First-principles data

Compound & Space group & System & Method & Remark & Result \\
\hline
Mg$_2$AsPO$_7$ & No. 8 & - & HSE06 & - & calculated energy band gap 6.23 eV \\
amorphous Ga32Si28W20Zn20 oxide & - & - & r²SCAN+rVV10 & a learned potential made the glass & high-frequency dielectric constant 3.12; static dielectric constant ε$_0$ 9.31 \\
Ag3(SO4)F & P-43m & - & r²SCAN shifted to the HSE06 gap & - & direct optical absorption onset E$_{onset}$ at 10 μm⁻¹ 6.13 eV; coefficient of direct absorption for 589 nm light 0.00 per μm; ideal PCE at 0.5 μm absorber thickness (direct transitions only) 0.1 % \\
MgMoO4 & C2/c & sheet, 2 layers & HSE06+D3 & - & energy of cleavage 0.32 J/m² \\
Zn$_4$V$_2$O$_9$ & No. 4 & vacancy on the O sublattice, site at 0.01 0.18 0.08, multiplicity 2, Wyckoff letter a & DD-RSH-CAM & further charges may be stable & charge-state transition level (+2/+1) referenced to the VBM 2.60 eV; charge-state transition level (+2/+1) under the CBM 3.05 eV; charge-state transition level (+1/0) referenced to the VBM 5.49 eV \\
HfZrO4 & I41/a & - & HSE06@PBE & - & calculated lowest direct bandgap 6.277 eV \\
Ta$_3$VO$_8$ & No. 121 & - & r2SCAN & - & density ρ 9.580 g cm⁻³; ⟨d$_{NN}$⟩ 1.977 Å; a-axis lattice constant 4.943 Å; c lattice constant 10.24 Å; mean distance between the vanadium site and the 8 closest atoms 2.195 Å \\
Ca2MgRh2 & P4/mbm & (100) surface, 13.9 Å film & HSE06 & doubtful: it includes the strain energy of another functional's geometry & E$_{surf}$ 1.08 J/m² \\
Hf$_2$SnS$_4$Se$_2$ & No. 164 & Te incorporated on the Se sublattice, substitution level 1/8 & HSE06+D3(BJ) & - & calculated largest spacing between adjacent energy levels near the Fermi level 0.640 eV; calculated highest occupied to lowest unoccupied eigenvalue gap 0.640 eV \\
V$_6$MoIr & No. 38 & - & r2SCAN & - & rigidity modulus 74.5 GPa; E 202 GPa; Poisson's ratio 0.36; density ρ 9.14 g cm⁻³; bulk modulus (K) 235 GPa; universal anisotropy factor A$_U$ 0.76 \\
RuIn$_2$ & No. 123 & - & HSE06 & - & V/N 20.9 Å3/atom \\
Ba7InSb2O2 & I4/mmm & - & r²SCAN+rVV10 & - & fractional change in magnetic moment per fractional change in volume 0.64; bulk modulus (K) 37.5 GPa \\
LiVO$_2$(TeO$_3$) & No. 19 & F incorporated on the O sublattice, 4a site at x = 0.18, y = 0.68, z = 0.08, growth conditions giving the lowest defect formation energy & r²SCAN with HSE06 band edges & further charges may be stable & defect formation energy with E$_F$ halfway between the VBM and CBM 0.24 eV \\
Cs$_5$KBi$_2$ & No. 187 & - & SevenNet-0 (machine-learned potential) & - & modulus of rigidity (Hill average) 4.68 GPa; isotropic Young's modulus in the Voigt–Reuss–Hill (VRH) scheme 12.24 GPa; elastic stiffness c11 19.19 GPa; elastic stiffness c12 9.54 GPa; elastic stiffness c13 5.69 GPa; elastic stiffness c33 16.03 GPa \\
WTi$_3$ & No. 65 & - & PET-MAD-S 1.6 (machine-learned potential) & - & enthalpy of formation 0.04 eV/atom \\
Co2PdPt5 & I4/mmm & +2.4% uniaxial strain along [001], other dimensions held & LDA (VWN) & - & calculated energy band gap 0.00 eV \\
C3H3AgN2 & Pbca, No. 61 & - & r²SCAN+rVV10 & - & average QTAIM charge of Ag 0.51 e; average QTAIM charge of C 0.27 e; average QTAIM charge of N -0.81 e; average QTAIM charge of H 0.09 e \\
O$_{66.67}$Hf$_{33.33}$ glass & - & S incorporated on the Hf site, mean of the individual site values & HSE06 & this method failed its lab check; a learned potential made the glass & U_eff = E(q+1) + E(q−1) − 2E(q) at q = +1 -2.78 eV; U_eff = E(q+1) + E(q−1) − 2E(q) at q = 0 2.98 eV \\
CuAgGa$_4$ & No. 123 & - & r2SCAN & - & rigidity modulus 27.2 GPa; E 73.2 GPa; Poisson's ratio 0.34; density ρ 7.13 g cm⁻³; bulk modulus (K) 77.7 GPa; universal anisotropy factor A$_U$ 0.69 \\
Sr$_2$CuGa & No. 11 & - & r2SCAN & - & λ$_{dip}$ (reflectance) 490 nm; reflectance at the dip minimum 37 % \\
RbBa(NH$_2$)$_3$ & No. 15 & - & r2SCAN & - & elastic stiffness C44 7.0 GPa; elastic stiffness C55 11.8 GPa; elastic stiffness C66 9.6 GPa; elastic stiffness C15 -2.6 GPa; elastic stiffness C25 -1.2 GPa; elastic stiffness C35 -2.1 GPa \\
La$_3$MnAl$_3$Ge$_2$ & No. 189 & - & r2SCAN & - & EFG tensor eigenvalue V$_{zz}$ for Ge -12.4 ×10²¹ V/m²; germanium electric field gradient (EFG) asymmetry parameter 0.00; Ge quadrupolar coupling magnitude 58.7 MHz; position of the highest-frequency peak in the germanium NQR spectrum 9.79 MHz \\
SnSiC$_4$N$_8$ & No. 215 & - & r2SCAN & - & photon energy at which the absorption coefficient reaches 10 μm⁻¹ 5.168 eV; reflectance at 589 nm 5.606 %; n(589 nm) 1.620; extinction coefficient k at 589 nm 0.000; n(193 nm) 1.886; extinction coefficient k at 193 nm 1.245 \\
Ag5Au5Al2 & C2/m & - & r2SCAN & - & Bader volume averaged over Ag sites 16.6 Å^3; Bader volume averaged over Au sites 21.5 Å^3; Bader volume averaged over Al sites 7.2 Å^3 \\